1. TaWCoAl₆ (space group P2): vdW-DF-cx (remark: doubtful: it includes the strain energy of another functional's geometry) formation energy -0.1 eV per atom
2. glassy N₅₇.₁₄Si₄₂.₈₆, B at an interstitial site: HSE06 hybrid DFT (remark: this method missed its lab check in oxides; a learned potential made the glass) standard deviation over sites of the vertical level above valence band (charge +2 to +1) 0.75 eV
3. GaS (space group P6̄m2), T = 300 K: r²SCAN+rVV10 frequency below which heat is carried in 100 nm grains (50%) 85 cm-1, frequency below which heat is carried in 100 nm grains (90%) 145 cm-1
4. NiTcI₆ (space group P3̄1m): r²SCAN+U+rVV10 theoretical band gap 0.9 eV
5. ScCoNiB₂ (space group I4̄m2), cell parameters taken from YCoNiB₂: HSE06 hybrid DFT theoretical band gap 0.0 eV
6. C6H10Cu4I4N8S2 (space group P-1): HSE06 hybrid DFT theoretical band gap 3.1 eV
7. Hf₄C₃ (space group R3̄m): r2SCAN meta-GGA density of states within about 0.2 eV of the Fermi level 0.376 states/eV per atom
8. Ba₃As₂S₈ (space group P3̄m1): r²SCAN+rVV10 (remark: has imaginary modes; without LO-TO splitting) highest zone-center phonon frequency 459 cm⁻¹
9. BaLa2PtO5 (space group P4/mbm), Pt vacancy, in the growth that favours it most: r²SCAN with HSE06 band edges (remark: further charges may be stable) formation energy with Fermi level at valence band top (charge +2) 2.71 eV, formation energy with Fermi level at valence band top (charge 0) 3.04 eV, formation energy with Fermi level at valence band top (charge -1) 3.14 eV, formation energy with Fermi level at valence band top (charge -2) 3.70 eV
10. BaAu2GeS4 (space group I222): HSE06 hybrid DFT electronic permittivity 5.83, refractive index 2.41, birefringence 0.221, reflectance below the gap 0.172, electronic polarisability 29.0 Å³ per formula unit
11. LaYCu₁₀ (space group Pmmm): r2SCAN meta-GGA interband ε2 (0.5 eV) 98, interband ε2 (0.75 eV) 62, interband ε2 (1 eV) 33, interband ε2 (1.25 eV) 20, interband ε2 (1.5 eV) 13, interband ε2 (2 eV) 8.7
12. SrCu₅Au₇ (space group Imm2): r2SCAN meta-GGA plasma frequency 4.89 eV, rms Fermi velocity 7.50 ×10⁵ m/s, resistivity times mean free path 16.7 ×10⁻¹⁶ Ω m², lowest plasma frequency 4.28 eV, highest plasma frequency 5.21 eV, resistivity times mean free path along best axis 15.4 ×10⁻¹⁶ Ω m²
13. beta-MoSi2 (space group P6222), Pb substituting for Si, 1 in 18: HSE06 hybrid DFT (remark: doubtful: it includes the strain energy of another functional's geometry) substitution energy 3.9 eV
14. zinc-blende GaAs (space group F-43m), As on Ga's site next to B on Ga's site: r2SCAN meta-GGA binding energy (positive if they attract) (As_Ga(+2) + B_Ga(0) → As_Ga–B_Ga(+2)) 0.01 eV, binding energy (positive if they attract) (As_Ga(+1) + B_Ga(0) → As_Ga–B_Ga(+1)) 0.10 eV, binding energy (positive if they attract) (As_Ga(0) + B_Ga(0) → As_Ga–B_Ga(0)) 0.16 eV
15. Sc2TeSe2 (space group Immm), at 600 K: r²SCAN+rVV10 lattice thermal conductivity 3.0 W/(m K), isotopically pure lattice thermal conductivity 3.0 W/(m K), lattice thermal conductivity in 100 nm grains 2.1 W/(m K), lattice thermal diffusivity 2.0 mm²/s, isochoric heat capacity 1.54 MJ/(m³ K), heat capacity weighted anharmonic linewidth percent of frequency 4.9
16. ScBiSe2Cl2 (space group Cm): rVV10 mean electron effective mass 0.71 electron masses